| Compound | Symmetry | Functional | Remark | Average high-frequency dielectric constant | Directionally averaged long-wavelength refractive index |
|---|---|---|---|---|---|
| Ba2Ag5AsSe5S | Cm | DFT-r2SCAN | doubtful | 9.573 | 3.094 |